Calculated properties

According to r2SCAN meta-GGA, Zr2NiAs (P21/m) has an energy release (−ΔE) on reactive uptake of H2 of 1.20 eV per molecule and a first-step H2 uptake by mass of 0.53 %.